Calculated properties

According to r2SCAN+U, Fe(SO4)F (C2/c, #15) (evaluated at temperature T = 300 K) has a constant-volume heat capacity of 2.35 MJ/(m³ K).
According to r2SCAN+U, MgCr2O2(PO4)2 (P1, #1) has an average electron effective mass of 0.65 mₑ.
According to r2SCAN+rVV10, HfO2(100) (Pca21) grown on SrO2(001) (I4/mmm) has a work of separation W_sep of 1.09 J m⁻², a shortest nearest-neighbour distance across the interface of 2.41 Å and an interfacial dipole energy of 1.30 eV.
According to PBEsol, Lu2Ga (I4/mmm, #139) has a lowest zone-center optical phonon frequency (negative if imaginary) of 83.98 cm^-1, a 300 K lattice-scattering resistivity in the basal plane of 31.90 μΩ·cm, a phonon-induced electrical resistivity in the c direction at room temperature of 89.50 μΩ·cm, a dimensionless electron–phonon coupling λel-ph of 0.393 and an electronic MFP λe (T = 300 K) of 4.843 nm.
At the r2SCAN level, the (010) surface plane of BiAsO4 (P21/c, #14) (terminated by a half layer of O, with O, BiO, As, O, O, As, BiO, O, 2 O and O beneath, from the bulk band edges) shows a surface electron affinity of 4.0 eV.
At the HSE06 level, oxygen substituting for sulfur in Bi4Cu4S9 (Pnma, #62) (on the 4c site with fractional coordinates (0.03, 0.25, 0.88)) shows a (0/2-) CTL above the VBM of 1.34 eV and a (0/2-) CTL below the CBM of 0.21 eV.
At the optB88-vdW level, Sn3HfSSe7 (Cm, #8) (uniaxial [010] strain of +1%) (remark: doubtful: the gap is so narrow that the bands may be crossed or inverted) shows a calculated electronic band gap of 0.0 eV.
According to r2SCAN, SrCu(SeO3)2 (C2/c, #15) has an electron effective mass mn* (density of states) of 18 mₑ, an effective DOS Nc (T = 300 K) of 1.9e+21 cm^-3, a CB1–CB2 separation within the CBM spin channel of 0.00 eV, an effective mass of a hole (m*h) of 48 mₑ, a DOS effective mass m*_DOS (holes) of 15 mₑ and an effective density of states at the valence band edge at room temperature of 1.5e+21 cm^-3.
According to r2SCAN, Sr2Pt4Al3Si (P-4m2, #115) has a real part ε1 of the complex permittivity for 633 nm light of -8.6 and an imaginary part of the dielectric function at 633 nm of 15.
At the PBEsol level, BaSrCaFeS6 (F-43m, #216) shows a lowest zone-center optical phonon frequency (negative if imaginary) of -64.18 cm^-1.
At the r2SCAN+SOC level, holes in In2WO6 (P42/mnm, #136) shows a maximum S²σ/τ at room temperature of 5.2 ×10¹⁰ W/(m K² s), a maximum S²σ/τ at 600 K of 14 ×10¹⁰ W/(m K² s) and a maximum S²σ/τ at 900 K of 22 ×10¹⁰ W/(m K² s).
At the r2SCAN+rVV10 level, BaSiAs2 (I-42d, #122) shows an energy above hull (E_hull) of 23 meV/atom, a cohesive energy Ec of 4.09 eV/atom and a crystallographic density Dx of 4.90 g/cm^3.
At the r2SCAN+U level, Sr3MnSi2O8 (P-3m1) shows a second-order elastic constant C11 of 174 GPa, a second-order elastic constant C12 of 75.2 GPa, a second-order elastic constant C13 of 53.9 GPa, a second-order elastic constant C33 of 253 GPa, a second-order elastic constant C44 of 50.5 GPa and a second-order elastic constant C14 of -6.3 GPa.
At the r2SCAN level, Ag4CuAu3As4 (I-42m, #121) shows a lowest zone-center optical phonon frequency (negative if imaginary) of 18.64 cm^-1.
At the PBEsol level, Pd6Pt2In (Immm, #71) shows a polycrystalline longitudinal sound velocity of 4.556 km/s, a transverse sound velocity vt of the polycrystalline aggregate of 2.102 km/s and an elastic Debye temperature θD of 285.5 K.
According to r2SCAN, KHgRu2O8 (P-1, #2) has an electron effective mass mn* (density of states) of 4.8 mₑ, an effective DOS Nc (T = 300 K) of 2.7e+20 cm^-3, a CB1–CB2 separation within the CBM spin channel of 0.24 eV, an effective mass of a hole (m*h) of 5.3 mₑ, a DOS effective mass m*_DOS (holes) of 10 mₑ and an effective density of states at the valence band edge at room temperature of 8.1e+20 cm^-3.
At the HSE06+SOC level, Re2SbO6 (C2/c, #15) shows a zero-doping Seebeck coefficient at room temperature in the third most conductive principal direction of 4 μV K⁻¹, a zero-doping Seebeck coefficient at 600 K in the third most conductive principal direction of 11 μV K⁻¹ and a zero-doping Seebeck coefficient at 900 K in the third most conductive principal direction of 15 μV K⁻¹.
At the r2SCAN level, Ba2CaWO6 (C2/m, #12) shows a mh* (∥ c) of 3.0 mₑ, a hole eff. mass (b direction) of 3.1 mₑ and a hole effective mass perpendicular to the bc plane of 3.5 mₑ.
At the r2SCAN+rVV10 with HSE06 band edges level, arsenic substituting for selenium in La4N2Se3 (C2/c, #15) (Wyckoff position 8f (0.12, 0.13, 0.54), at the chemical potential limit most favorable to the defect) shows a defect formation energy at the valence band maximum (q = -1) of 2.10 eV.
According to r2SCAN, Pb2CdS2Se (C2/m, #12) has an orientationally averaged effective hole mass (harmonic average) of 0.252 mₑ and an energy relative to the Imm2 ordering of -1.880 meV/atom.
According to r2SCAN, TiNb2Si6 (C222, #21) has a rigidity modulus of 145 GPa, an elastic modulus of 340 GPa, a Poisson ratio of 0.17, a crystallographic density Dx of 5.16 g/cm^3, a bulk modulus B of 172 GPa and a universal anisotropy index (5G_V/GR + KV/KR − 6) of 0.09.
At the r2SCAN level, PdSiF6 (R-3, #148) (evaluated at temperature T = 300 K) shows a phonon frequency at which cumulative κ_lat reaches 50% of the total of 44 cm^-1 and a phonon frequency at which cumulative κ_lat reaches 90% of the total of 96 cm^-1.
At the PBEsol+DMFT level, MgV2O4 (R3m, #160) (remark: not the ground state) shows a largest persistent d-electron local moment in the paramagnet of 1.933 Bohr magnetons and a largest instantaneous d-shell moment m_inst of 2.139 Bohr magnetons.
At the r2SCAN level, CrB3 (R-3m) shows a rigidity modulus of 203 GPa, an elastic modulus of 454 GPa, a Poisson ratio of 0.12, a crystallographic density Dx of 4.29 g/cm^3, a bulk modulus B of 175 GPa and a universal anisotropy index (5G_V/GR + KV/KR − 6) of 0.88.
According to r2SCAN+rVV10 with HSE06 band edges, interstitial Cu in CuTiPSe5 (P-1) has a ZPL (h⁺ capture at q = 0) of 0.53 eV, a relaxation energy E_rel (hole capture, initial charge 0) of 0.20 eV, a mean phonon energy Eph for capture of a hole by the 0 charge state of 31 meV, a Huang–Rhys factor (lower bound) for hole capture in the 0 charge state of 6.5, a classical barrier for nonradiative hole capture in charge state 0 of 0.13 eV and a peak emission energy Eem for hole capture at charge 0 (if radiative) of 0.33 eV.
At the r2SCAN with HSE06 band edges level, a silver vacancy defect in AgPS (Pnma, #62) (under the most favorable growth conditions for the defect) shows a defect formation energy at the valence band maximum (q = 0) of 0.77 eV and a defect formation energy at the valence band maximum (q = -1) of 0.81 eV.
At the r2SCAN level, oxygen substituting for phosphorus neighboring sulfur substituting for phosphorus in zinc blende GaP (F-43m, #216) shows a metastable (2+/1+) CTL above the VBM of 0.78 eV.
At the r2SCAN level, LaYRh (P21/c, #14) shows a nearest-neighbour Y–Rh distance of 2.78 Å and a nearest-neighbour La–Rh distance of 2.82 Å.
According to r2SCAN, Sc6NiSi2 (P-62m, #189) has a magnetic moment of 0.4 μB per atom.
According to r2SCAN+rVV10, the WS2 monolayer/Al(100) interface has an unrelaxed interfacial cleavage energy of 0.379 J m⁻², a height of the monolayer above the substrate surface of 3.21 Å, a contact work function of 4.38 eV and a change in E_vac after adding the 2D layer of 0.112 eV.
According to r2SCAN, BaMg12 (I4/mmm, #139) has a reflectance at a wavelength of 450 nm of 83 %, a reflectance at a wavelength of 550 nm of 82 %, a reflectance at a wavelength of 633 nm of 82 % and a reflectance at a wavelength of 650 nm of 82 %.
According to r2SCAN+SOC, La3MoN5 (I4/mcm, #140) (remark: The undoped crystal's own electrons and holes change the coefficient by 10 μV/K or more up to 10¹⁹ per cm³ at 900 K, and the second set's often at heavier doping and lower temperature too. Those values hang on the gap, and on giving electrons and holes the same relaxation time. r2SCAN usually makes a gap too narrow. HSE06 gives these bands a gap of 1.48 eV) has a 600 K intrinsic carrier concentration of 2.7e+16 cm^-3 and a 900 K intrinsic carrier concentration of 1.2e+18 cm^-3.